Calculations on a neutral H interstitial in Rb2Ba3Cu2Sb2S10 (C2/m) (38-atom cell, from the pure elements) with r²SCAN yield an E_form of 0.63 eV.
With PET-OMat-S (machine-learned potential), we obtain for a neutral Cr antisite on the Ni site (next to 4 Cr and 8 Ni) in CrFeNi6 (P4/mmm, No. 123) (32-atom cell, from the pure elements) an E_form of 0.45 eV.
With r²SCAN+D3(BJ), we obtain for the neutral In vacancy in Zr2In (P63/mmc, No. 194) (36-atom cell, Zr-rich) (remark: doubtful: it includes the strain energy of another functional's geometry) an E_form of 2.26 eV.
With GAM, we obtain for the neutral Cd vacancy (site 2 of 3) in Cd5Sn3Se8 (R-3m, No. 166) (32-atom cell, from the pure elements) (remark: doubtful: it includes the strain energy of another functional's geometry) an E_form of 0.27 eV.
With r²SCAN+rVV10, we obtain for the neutral Cu vacancy in Cu2HgSnTeSe3 (Cm, No. 8) (Cu-rich) an E_form of 0.35 eV.
Calculations on a neutral Ag vacancy in BaAg2CuV2O8 (P-1) (site 2i at 0.29 0.59 0.09, Ag-rich) with r²SCAN yield an E_form of 0.88 eV.
With r²SCAN, we obtain for a neutral O vacancy in tetragonal BaO2 (I4/mmm) (O-rich) an E_form of 0.80 eV.
Calculations on a neutral O vacancy in SrGd2O4 (Pnma) (O-rich) with r²SCAN yield an E_form of 6.87 eV.